Computed values

| Compound | Space group | Case | Method | Remark | Result |
|---|---|---|---|---|---|
| GdCuO2 | R-3m | (11-20) surface, 5.4 Å film | HSE06 | - | calculated E_g 2.74 eV |
| RbIBr | Cm | - | MS1 | doubtful: it includes the strain energy of another functional's geometry | enthalpy of formation -1.26 eV/atom |